Calculated properties

[OFR2] NbVTa2 (space group Fm-3m): conventional cell volume = 266.2 Å³, number of atoms in the cell = 16
[optB88-vdW] MoAl4 (space group R-3m): unit cell volume (hexagonal axes, Z = 3) = 244.6 Å³, volume per atom = 16.31 Å³
[DFT-r2SCAN] ordered Zn0.75Hg0.25Te (space group R3m): cell volume V (hexagonal axes) = 725.0 Å³, number of atoms in the cell = 24, volume per atom = 30.21 Å³
[DFT-HSE06] RuRhNi2Cu8 (space group I4/mmm) (remark: doubtful): cell volume V (Z = 2) = 293.6 Å³
[DFT-r2SCAN] LiAc2NbO6 (space group P21/c): conventional cell volume = 268.6 Å³, number of atoms in the cell = 20
[r2SCAN+rVV10] TmAsS (space group Pnma): cell volume V = 235.8 Å³, number of atoms in the cell = 12
[DFT-r2SCAN] Zr2Sc4CoBi2 (space group Amm2): cell volume (18 atoms) = 399.8 Å³, volume per atom = 22.21 Å³
[MACE-MPA-0 (machine-learned potential)] Hf3TaCN3 (space group P4/mmm): unit cell volume = 92.48 Å³, number of atoms in the cell = 8, volume per atom = 11.56 Å³